Computed values

compound & space group & theory & result \\
\hline
CdGeAs2 & Aem2 & GGA-PBE & unit cell volume (Z = 8) 846.9 Å³; volume per atom 26.47 Å³ \\
Sc2HfO & P63/mmc & HSE & unit cell volume 137.7 Å³; number of atoms in the cell 8 \\
Rb2Sb2STeSe2 & P1 & r²SCAN & unit cell volume (8 atoms) 303.8 Å³ \\
CdAuS2 & Cmmm & r²SCAN & unit cell volume (Z = 4) 322.1 Å³ \\